Computed values

[DFT (r2SCAN)] BaGa2As2 (barium gallium arsenide) (space group R-3m): volume of the conventional unit cell (hexagonal axes, Z = 3) = 390.7 Å³
[PET-MAD-S 1.6 (machine-learned potential)] Sr2CN2F2 (space group P-3m1): volume of the conventional unit cell = 118.0 Å³, number of atoms in the cell = 7
[DFT (r2SCAN)] Sm3ReO8 (samarium rhenium oxide) (space group P21/c): volume of the conventional unit cell = 614.4 Å³, number of atoms in the cell = 48, volume per atom = 12.80 Å³
[GAM] intermetallic BaAu4ZnIn (space group I-4m2): volume of the conventional unit cell (14 atoms) = 329.5 Å³, volume per atom = 23.53 Å³